First-principles data

Within PBEsol+DMFT, ZrNbVN3 (P6322) is found to have a largest lasting moment of a d shell in the paramagnet of 0.827 μB, a largest instantaneous moment of a d shell of 1.921 μB and a mass enhancement of the quasiparticles of 2.054.
Within PBEsol+DMFT, Mn₃CoGa₄ (No. 123) ((110) plane strained biaxially by -1%) is found to have a largest lasting moment of a d shell in the paramagnet of 2.589 μB and a largest instantaneous moment of a d shell of 2.995 μB.
Within PBEsol+DMFT, W₂MoSi (No. 40) is found to have a largest lasting moment of a d shell in the paramagnet of 0.084 μB, a largest instantaneous moment of a d shell of 1.717 μB and a mass enhancement of the quasiparticles of 1.031.
Within PBEsol+DMFT, Ni5As (C2/m) is found to have a largest lasting moment of a d shell in the paramagnet of 0.209 μB, a largest instantaneous moment of a d shell of 1.023 μB and a mass enhancement of the quasiparticles of 1.730.
Within PBEsol+DMFT, ordered VSe₀.₇₅S₁.₂₅ (No. 8) is found to have a largest lasting moment of a d shell in the paramagnet of 0.585 μB, a largest instantaneous moment of a d shell of 1.885 μB and a mass enhancement of the quasiparticles of 1.511.
HfZrCo4 (F-43m) was studied in PBEsol+DMFT, where its largest lasting moment of a d shell in the paramagnet equals 0.240 μB, its largest instantaneous moment of a d shell equals 1.477 μB and its mass enhancement of the quasiparticles equals 1.416.
Within PBEsol+DMFT, Sr₃MnNi₂O₉ (No. 164) is found to have a largest lasting moment of a d shell in the paramagnet of 2.902 μB and a largest instantaneous moment of a d shell of 3.143 μB.
chromium ditelluride (No. 58) ((001)-plane biaxial strain: +1%, cell clamped out of plane) was studied in PBEsol+DMFT (remark: not the ground state), where its largest lasting moment of a d shell in the paramagnet equals 2.724 μB and its largest instantaneous moment of a d shell equals 3.111 μB.
Ca₂VO₄ (No. 139) was studied in PBEsol+DMFT, where its largest lasting moment of a d shell in the paramagnet equals 0.626 μB, its largest instantaneous moment of a d shell equals 1.572 μB and its mass enhancement of the quasiparticles equals 1.974.
Within PBEsol+DMFT, PtNiF₂ (No. 166) ((0001) plane strained biaxially by +1.2%) is found to have a largest lasting moment of a d shell in the paramagnet of 1.926 μB and a largest instantaneous moment of a d shell of 1.945 μB.
Within PBEsol+DMFT, FePt2Ni (P4/mmm) (-0.75% uniaxial strain along [001]) is found to have a largest lasting moment of a d shell in the paramagnet of 2.813 μB and a largest instantaneous moment of a d shell of 2.978 μB.
Within PBEsol+DMFT, Mo₃MnSe₈ (No. 166) is found to have a largest lasting moment of a d shell in the paramagnet of 3.057 μB and a largest instantaneous moment of a d shell of 3.339 μB.
Within PBEsol+DMFT, CrPt2Cd (P4/mmm) (-1.2% uniaxial strain along [110]) is found to have a largest lasting moment of a d shell in the paramagnet of 3.420 μB and a largest instantaneous moment of a d shell of 3.680 μB.
Within PBEsol+DMFT, PtPdNi₂ (112̄0) (No. 166) (5.3 Å thin film) is found to have a largest lasting moment of a d shell in the paramagnet of 0.832 μB and a largest instantaneous moment of a d shell of 1.055 μB.
Within PBEsol+DMFT, CrPt₄Au₃ (No. 139) is found to have a largest lasting moment of a d shell in the paramagnet of 3.656 μB and a largest instantaneous moment of a d shell of 3.861 μB.
Within PBEsol+DMFT, Cr₃FeCo₄ (No. 139) ((001)-plane biaxial strain: +3%, cell clamped out of plane) is found to have a largest lasting moment of a d shell in the paramagnet of 1.261 μB, a largest instantaneous moment of a d shell of 2.169 μB and a mass enhancement of the quasiparticles of 1.942.
LaZrCo₁₀ (No. 47) was studied in PBEsol+DMFT, where its largest lasting moment of a d shell in the paramagnet equals 0.710 μB and its largest instantaneous moment of a d shell equals 1.596 μB.
Within PBEsol+DMFT, Fe₃Pt (No. 123) is found to have a largest lasting moment of a d shell in the paramagnet of 2.319 μB and a largest instantaneous moment of a d shell of 2.639 μB.
PtNi₅Se₈ (No. 119) was studied in PBEsol+DMFT, where its largest lasting moment of a d shell in the paramagnet equals 0.120 μB and its largest instantaneous moment of a d shell equals 1.086 μB.
Within PBEsol+DMFT, half-Heusler TiPtGe (No. 216) ([111] axis strained uniaxially by +1%) is found to have a largest lasting moment of a d shell in the paramagnet of 0.024 μB and a largest instantaneous moment of a d shell of 1.573 μB.
Pd₆NiAg (No. 123) ([001] axis strained uniaxially by -0.5%) was studied in PBEsol+DMFT, where its largest lasting moment of a d shell in the paramagnet equals 0.860 μB and its largest instantaneous moment of a d shell equals 1.049 μB.
Within PBEsol+DMFT, CuPdAs (No. 129) (at the lattice parameters of RhPdAs) is found to have a largest lasting moment of a d shell in the paramagnet of 0.021 μB, a largest instantaneous moment of a d shell of 0.746 μB and a mass enhancement of the quasiparticles of 1.025.
A15 Cr₃Pt (under 10 GPa pressure) was studied in PBEsol+DMFT, where its largest lasting moment of a d shell in the paramagnet equals 0.494 μB, its largest instantaneous moment of a d shell equals 2.083 μB and its mass enhancement of the quasiparticles equals 1.517.
Within PBEsol+DMFT, Fe₂WCSn (No. 123) ((001) plane strained biaxially by -1%) is found to have a largest lasting moment of a d shell in the paramagnet of 1.305 μB, a largest instantaneous moment of a d shell of 2.038 μB and a mass enhancement of the quasiparticles of 3.518.
HfTiTa4 (F-43m) was studied in PBEsol+DMFT, where its largest lasting moment of a d shell in the paramagnet equals 0.487 μB, its largest instantaneous moment of a d shell equals 1.628 μB and its mass enhancement of the quasiparticles equals 1.112.
Hg substituting for In in Ba2RuInO6 (Fm-3m) (1 in 4) was studied in PBEsol+DMFT (remark: not the ground state), where its largest lasting moment of a d shell in the paramagnet equals 2.370 μB and its largest instantaneous moment of a d shell equals 2.692 μB.
Within PBEsol+DMFT, SrFe2Se6 (P-31m) is found to have a largest lasting moment of a d shell in the paramagnet of 1.355 μB, a largest instantaneous moment of a d shell of 2.113 μB and a mass enhancement of the quasiparticles of 2.572.
TiNi7 (P-6m2) was studied in PBEsol+DMFT, where its largest lasting moment of a d shell in the paramagnet equals 0.259 μB, its largest instantaneous moment of a d shell equals 1.615 μB and its mass enhancement of the quasiparticles equals 1.813.
Within PBEsol+DMFT, FGT (No. 194) is found to have a largest lasting moment of a d shell in the paramagnet of 1.998 μB, a largest instantaneous moment of a d shell of 2.442 μB and a mass enhancement of the quasiparticles of 3.712.
Within PBEsol+DMFT, Fe₅Zn₂Si (No. 65) (remark: not the ground state) is found to have a largest lasting moment of a d shell in the paramagnet of 1.450 μB, a largest instantaneous moment of a d shell of 2.135 μB and a mass enhancement of the quasiparticles of 3.437.
Within PBEsol+DMFT, MgNi₂Al (No. 123) is found to have a largest lasting moment of a d shell in the paramagnet of 0.058 μB, a largest instantaneous moment of a d shell of 0.904 μB and a mass enhancement of the quasiparticles of 1.211.
Within PBEsol+DMFT, CrAu₅ (No. 65) is found to have a largest lasting moment of a d shell in the paramagnet of 4.447 μB and a largest instantaneous moment of a d shell of 4.513 μB.